crystal  symmetry  theory  remark  result
Zr2SiAsTe2  P-4m2, No. 115  HSE06+D3(BJ)  -  volume of the unit cell 126.2 Å³; number of atoms in the cell 6
Ge2VBiS5  P3m1, No. 156  rVV10  -  cell volume V (9 atoms) 195.7 Å³; volume per atom 21.74 Å³
In3AlN4  R-3m, No. 166  r2SCAN meta-GGA  -  volume of the unit cell (hexagonal axes) 276.5 Å³; number of atoms in the cell 24
CoPt2Zn  P4mm, No. 99  r2SCAN meta-GGA  -  unit cell volume (4 atoms) 55.19 Å³; volume per atom 13.80 Å³
CsRuP  P4/nmm, No. 129  r2SCAN+rVV10  -  unit cell volume (Z = 2) 195.0 Å³; volume per atom 32.50 Å³
TiOsRuSi  F-43m  PET-OMAD-S (machine-learned potential)  -  unit-cell volume 211.5 Å³; number of atoms in the cell 16; volume per atom 13.22 Å³
MoSn2S6  P-31m, No. 162  vdW-DF2  -  cell volume 220.8 Å³; number of formula units Z 1
simple cubic selenium  -  MACE-MPA-0 (machine-learned potential)  -  volume of the unit cell (1 atom) 23.45 Å³
ScNbN2  P63/mmc, No. 194  PET-OMat-S (machine-learned potential)  -  cell volume V 88.02 Å³; number of formula units Z 2
V2W7  P-3m1, No. 164  r2SCAN meta-GGA  -  unit cell volume 138.2 Å³; number of formula units Z 1
CsRbMgGeTe4  I-4, No. 82  r2SCAN+rVV10  -  cell volume (16 atoms) 628.0 Å³
Mn2PtNi9  P-3m1, No. 164  HSE06 hybrid DFT  -  volume of the unit cell (12 atoms) 146.3 Å³
Ti2RuAu  P4/mmm, No. 123  GGA-PBEsol  -  volume of the conventional unit cell 61.60 Å³; number of formula units Z 1
Na2SrSnCl6  R3, No. 146  PET-OMAD-S (machine-learned potential)  -  unit-cell volume (hexagonal axes) 834.5 Å³; number of formula units Z 3
RhCu26  Fm-3m, No. 225  r2SCAN meta-GGA  -  unit cell volume (Z = 4) 1247 Å³
EuS  Fm-3m  SevenNet-0 (machine-learned potential)  -  unit cell volume (Z = 4) 202.9 Å³
CsZnCdBO3Cl2  R3, No. 146  GGA-PBEsol  -  volume of the conventional unit cell (hexagonal axes) 658.2 Å³; number of formula units Z 3
LaPt4Zn  P-6m2, No. 187  r2SCAN+SOC  -  cell volume (6 atoms) 110.5 Å³
Rb2Si3Te5  C2/m, No. 12  vdW-DF-cx  -  unit cell volume (20 atoms) 690.5 Å³; volume per atom 34.53 Å³
CrMn2Co  Fm-3m, No. 225  GGA-PBEsol  doubtful  volume of the unit cell (Z = 4) 178.6 Å³
Y2Mn3NiSi4  P-4m2, No. 115  GGA-PBEsol  -  unit cell volume 149.2 Å³; number of formula units Z 1
BaSrZr2O6  I-42m, No. 121  GGA-PBEsol  -  unit cell volume 283.2 Å³; number of formula units Z 2; volume per atom 14.16 Å³
L12 NbRh3  -  SCAN  -  unit cell volume (Z = 1) 57.20 Å³
Sr3Ir4Ge4  Immm, No. 71  r2SCAN meta-GGA  -  volume of the conventional unit cell 461.1 Å³; number of formula units Z 2
HfSe3  Cmcm  HSE06+D3  -  unit cell volume 384.7 Å³; number of atoms in the cell 16; volume per atom 24.05 Å³
Cd2SeTe  Pmc21, No. 26  SevenNet-0 (machine-learned potential)  -  unit-cell volume 264.5 Å³; number of formula units Z 2
TiIrSi  Pnma, No. 62  PET-MAD-S 1.6 (machine-learned potential)  -  unit cell volume 173.9 Å³; number of formula units Z 4
KCa(OH)3  R3c, No. 161  r2SCAN+rVV10  -  cell volume (hexagonal axes) 584.2 Å³; number of atoms in the cell 48
Ge3C  P3m1, No. 156  DFT-LDA  -  unit cell volume (Z = 1) 65.00 Å³
BaMnRuP2  P4/nmm  r2SCAN meta-GGA  -  volume of the conventional unit cell (Z = 2) 206.1 Å³
RhNiCuAl  Pmmm  r2SCAN meta-GGA  -  unit cell volume (4 atoms) 48.77 Å³; volume per atom 12.19 Å³
Hg2SnSiAs4  I-4, No. 82  r2SCAN+rVV10  -  volume of the conventional unit cell (16 atoms) 414.6 Å³; volume per atom 25.91 Å³